Simulation summary

- tetragonal BiDy₂O₂ (space group I4/mmm, tetragonal), at 10 GPa: PET-OMat-S (machine-learned potential) cell volume per atom 18.3 Å³/atom
- tetragonal In₂CuPS₂ (space group I4̄m2, tetragonal): DFT-r2SCAN energy offset between the first and second valence bands 0.00 eV